Calculated properties

r²SCAN with HSE06 band edges run on RbNdMo2O8 [No. 60], zirconium on the neodymium site (ZrNd) (remark: further charges may be stable) finished: zero phonon line (hole capture at charge 0) = 4.32 eV, relaxation energy (hole capture at charge 0) = 0.54 eV, mean phonon energy (hole capture at charge 0) = 65 meV, classical barrier to nonradiative capture (hole capture at charge 0) = 6.55 eV, emission peak if radiative (hole capture at charge 0) = 3.77 eV, emission width at 300 K (hole capture at charge 0) = 0.48 eV